DFT results

According to r2SCAN+rVV10 with HSE06 band edges, a film of trigonal Ta2C(0001) on trigonal MgO2H2(0001) (remark: this method failed a lab check: a barrier's change between two metals on one substrate) has an electron barrier of 1.59 eV and a hole barrier of 4.96 eV.